Simulation summary

r2SCAN+rVV10 predicts that I-42m Cu2ZnSiTe4(110) on P63mc CdS(11-20) has a work of separation (WoS) of 0.42 J/m^2, a shortest film–substrate distance of 2.18 angstrom and an interfacial dipole of -0.20 eV.
r2SCAN+rVV10 gives 3C-Ag(111)/face-centered cubic Pd(111) a work of separation (WoS) of 2.98 J/m^2, a shortest film–substrate distance of 2.62 angstrom and an interfacial contact potential of -0.812 eV.
r2SCAN+rVV10 predicts that Pnma CoB(001) on Fm-3m TiC(100) has a work of separation (WoS) of 3.57 J/m^2, a shortest film–substrate distance of 1.77 angstrom and an interfacial contact potential of 0.37 eV.
r2SCAN+rVV10 predicts that P4/mmm TiAl(001) on P212121 BaGeO3(001) (remark: this method failed a lab check: work of separation) has a work of separation (WoS) of 1.66 J/m^2.
r2SCAN+rVV10 predicts that Fddd TiSi2(001) on Fd-3m LaMg2(111) has a work of separation (WoS) of 2.49 J/m^2, a shortest film–substrate distance of 2.74 angstrom and an interfacial contact potential of 0.699 eV.
r2SCAN+rVV10 gives trigonal GaPO4(10-12)/anti-K2NiF4-type Ca4Bi2O(001) a work of separation (WoS) of 1.49 J/m^2, a shortest film–substrate distance of 2.09 angstrom and an interfacial dipole of 2.68 eV.
r2SCAN+rVV10 predicts that mullite-type Bi2Al4O9(010)/tetragonal ZnF2(100) has a work of separation (WoS) of 0.585 J/m^2, a shortest film–substrate distance of 2.01 angstrom and an interfacial dipole of -2.34 eV.
r2SCAN+rVV10 gives palmierite-type Ba3P2O8(0001)/monoclinic ScAl3N4(010) [wurtzite (11-20)] a work of separation (WoS) of 0.819 J/m^2, a shortest film–substrate distance of 1.92 angstrom and an interfacial dipole of -1.97 eV.
r2SCAN+rVV10 gives 6H SiC(0001)B on Pnnm RuAs2(010) a work of separation (WoS) of 3.07 J/m^2, a shortest film–substrate distance of 1.90 angstrom and an interfacial dipole of 0.84 eV.
r2SCAN+rVV10 gives cubic CdS(110)/cubic BaSnO3(110) a work of separation (WoS) of 1.32 J/m^2, a shortest film–substrate distance of 2.48 angstrom and an interfacial dipole of 0.39 eV.
r2SCAN+rVV10 predicts that Pbcn MgNb2O6(010) on P3221 SiO2(01-11) has a work of separation (WoS) of 1.27 J/m^2, a shortest film–substrate distance of 1.63 angstrom and an interfacial dipole of -0.463 eV.
r2SCAN+rVV10 gives cubic FeNi3(110)/α-B6O(01-12) (remark: this method failed a lab check: work of separation) a work of separation (WoS) of 3.37 J/m^2.
r2SCAN+rVV10 gives H-phase Ti2AlN(10-10)/B3 AlSb(110) (remark: this method failed a lab check: work of separation) a work of separation (WoS) of 1.06 J/m^2.
r2SCAN+rVV10 predicts that ζ-Fe2N-type W2C(010)/hexagonal Ru(0001) has a work of separation (WoS) of 5.40 J/m^2, a shortest film–substrate distance of 2.07 angstrom and an interfacial contact potential of -0.398 eV.
r2SCAN+rVV10 gives cubic HfO2(110)/cubic BeS(110) a work of separation (WoS) of 2.16 J/m^2, a shortest film–substrate distance of 1.60 angstrom and an interfacial dipole of -4.23 eV.
r2SCAN+rVV10 predicts that face-centered cubic Al(111)/rhombohedral Bi2Se3(0001) (remark: this method failed a lab check: work of separation) has a work of separation (WoS) of 0.50 J/m^2.